DFT results

orthorhombic Sc₅WRu₆(010) slab [Cmmm, orthorhombic], outermost layer 2 Sc, subsurface 2 Ru by DFT-r2SCAN -> outer atoms move out from slab middle (Sc) -0.01 Å
Hf2CoGe [P21/m] by AM05 -> density of states within about 0.2 eV of the Fermi level 0.930 states/eV per atom
monoclinic CsCeBeSe₄ [P2₁/m, monoclinic] by r2SCAN+rVV10 -> site moments (Ce) 0.25 μB
body-centered cubic Nb(110)/SiC(110) (F4̄3m) interface by r2SCAN+rVV10 -> shortest distance across 2.12 Å, interface dipole -0.292 eV
hexagonal LaNb₃O₆ [P6₃22, hexagonal] by DFT-r2SCAN -> bulk modulus 164 GPa
La3Sn [Pm-3m] by DFT-r2SCAN -> absorption of a small sphere in water (400 to 700 nm) 18 μm²/μm³, absorption of a small sphere in water (700 to 1350 nm) 4.9 μm²/μm³
hexagonal LaNiPt [P6̄m2, hexagonal] by DFT-r2SCAN -> colour CIELAB (L*) 78, colour CIELAB (a*) -1, colour CIELAB (b*) 0.00, colour CIELAB (C*) 1
trigonal BaPbAu₂As₂ [P3̄m1, trigonal], +1.6% biaxial strain in the (11-20) plane by DFT-r2SCAN -> volume 26.0 Å³ per atom